Computed values

LiNi3AlO5 in C2/m, temperature: 300 by hybrid DFT (HSE06) → relative contribution of four-phonon processes to the scattering of heat-carrying modes at 300 K, from the Boltzmann transport equation with HSE06 11.0 %, phonon MFP at 50% of cumulative κ$_{L}$ at 300 K from the HSE06 Boltzmann transport equation 49.7 nm